Calculated properties

r2SCAN meta-GGA gives tin-119 Mössbauer spectra of hexagonal Li1 Sm1 Sn1 (space group P63mc, No. 186) an average isomer shift relative to CaSnO3 or SnO2 of 1.77 mm/s.

r2SCAN meta-GGA predicts that tetragonal Al1 Ga1 Pt2 Y1 (space group I-4m2, No. 119) has a B0 of 136 GPa.

WC gives fluorite-type PtSn2 (biaxial ε∥ = -2.4%, (110) plane) a mean density of states in a window of roughly ±0.2 eV centred on EF of 0.355 states/eV per atom and a mean carrier speed at the Fermi energy of 8.467 10⁵ m/s.

HSE06 hybrid DFT predicts that trigonal Ba1 Mn1 O6 Rh1 (space group P312, No. 149) has a calculated min. direct gap of 1.24 eV.

r2SCAN meta-GGA predicts that rhombohedral magnesium hexafluorosilicate (space group R-3, No. 148) has a minimum silicon–fluorine bond distance d_min of 1.69 Å and a minimum magnesium–fluorine bond distance d_min of 1.98 Å.

r2SCAN meta-GGA gives monoclinic Ge1 O8 P2 Sn1 (space group C2/m, No. 12) a G of 53.9 GPa, a Young's modulus (Y) of 134 GPa, a Poisson ratio of 0.24, a calculated density of 4.31 g/cm³, a B of 73.8 GPa and an elastic anisotropy index Aᵁ of 1.1.

r2SCAN+U gives Li3Ni3IO8 (space group R-3m) a paramagnetic Curie temperature θp of 27 K.

r2SCAN+U gives tetragonal O8 Ra2 Si2 V1 (space group P4bm, No. 100) an E above hull of 0.0 meV/atom, a calculated density of 5.78 g/cm³ and a formation energy per atom including spin-orbit coupling of -3.123 eV per atom.